First-principles data

r2SCAN meta-GGA predicts that In1 Ti2 Zn1 (Fm-3m, cubic) has a unit-cell volume (Z = 4) of 276.5 Å³.
r²SCAN+rVV10 gives Ba1 Pb2 Sb1 (P4/mmm, tetragonal) a unit-cell volume of 128.1 Å³ and a number of atoms in the cell of 4.
r²SCAN+U gives Fe1 In2 Li3 O6 (C2/m, monoclinic) a unit-cell volume (Z = 2) of 248.4 Å³.
HSEsol predicts that C4 Ta2 Ti1 V1 (P2/m, monoclinic) has a unit-cell volume of 80.25 Å³ and a number of atoms in the cell of 8.
r²SCAN+D4 gives BaTi4O9 (Pmmn) a unit-cell volume of 346.4 Å³ and a number of formula units Z of 2.
LAK predicts that perovskite YTiO3 has a unit-cell volume of 236.6 Å³ and a number of formula units Z of 4.
DFT (PBEsol) gives NaNCO (R3m) a unit-cell volume (hexagonal axes, 12 atoms) of 171.3 Å³.
PET-MAD-S 1.6 (machine-learned potential) gives TaVN2 (Pmm2) a unit-cell volume (Z = 1) of 39.18 Å³.